Computed values

Compound & Space group & Case & Theory & Remark & Result \\
\hline
ZrTe5 & Cmcm & - & r²SCAN+rVV10 & - & exfoliation energy 16.7 meV/Å²; exfoliation energy without the dispersion term 3.62 meV/Å² \\
NiPtW & Imm2 & - & r2SCAN & - & field gradient Vzz (Ni) -2.90 ×10²¹ V/m²; field gradient's asymmetry (Ni) 0.65; quadrupole coupling size (Ni) 11.3 MHz; highest NQR line (Ni) 6.06 MHz \\
MgSe₃Sn₂ & C2/m & atomic ordering with Imm2 symmetry & MACE-MPA-0 (machine-learned potential) & - & energy relative to the Immm order 0.000 meV/atom \\
vertical MoSeTe/PdSe₂ heterostructure of monolayers & - & - & r²SCAN+rVV10 with HSE06 band edges & this method failed a lab check: barrier for holes & hole barrier from the lower sheet into the upper -0.862 eV \\
BiSb3Te6 & R-3m & Te on Sb's site, in the growth that favours it most & r²SCAN+rVV10 with HSE06 band edges & further charges may be stable & formation energy with Fermi level in mid gap 0.66 eV \\
Sr2ZnMoO6 & I4/m & - & r2SCAN & - & density 5.79 g/cm³; energy above competing phases 3 meV/atom; cohesive energy 5.37 eV/atom \\
AgCu₂F₈Sn & C2/m & - & r2SCAN & - & log moment slope with log volume -0.01; hydrostatic bulk modulus 41.8 GPa \\
AgNaTe & P6₃/mmc & - & r2SCAN & - & formation energy -0.63 eV per atom \\
AgAlAu₄ & Cmmm & - & r2SCAN & - & formation energy -0.17 eV per atom \\
FeNi₈Pt₃ & P2/m & biaxially strained by +1.5% in the (100) plane & PBEsol & - & longest distance from Pt to its first shell of neighbours 2.590 Å; strain normal to the (100) plane -1.449 % \\
Ca3Cu2Sn2P4 & P-3m1 & 119Sn Mössbauer spectrum & r²SCAN+rVV10 & - & isomer shift against CaSnO3 or SnO2 (Sn) 2.94 mm/s; quadrupole splitting (Sn) 0.80 mm/s; field gradient Vzz (Sn) -9.62 ×10²¹ V/m²; field gradient's asymmetry (Sn) 0.00 \\
PdPt₆Ta & P4/mmm & - & r2SCAN & - & resistivity times mean free path along worst axis 9.20 ×10⁻¹⁶ Ω m² \\
Cs₂GaLi₃O₄ & Ibam & - & HSE06 & - & electronic permittivity 3.12; refractive index 1.77; birefringence 0.024; reflectance below the gap 0.077; electronic polarisability 14.7 Å³ per formula unit \\
In₂Pd₃Zr & P3̄m1 & - & r2SCAN & - & resistivity times mean free path along worst axis 18.7 ×10⁻¹⁶ Ω m² \\
CaSn₉Y₂ & P4/mmm & - & r2SCAN & - & resistivity times mean free path along worst axis 12.1 ×10⁻¹⁶ Ω m² \\
As₄Hf₂Ni₃PdZr & Pm & - & r2SCAN & - & mean Bader charge (Hf) 1.69 e; mean Bader charge (Zr) 1.61 e; mean Bader charge (Ni) -0.23 e; mean Bader charge (Pd) -0.44 e; mean Bader charge (As) -0.97 e \\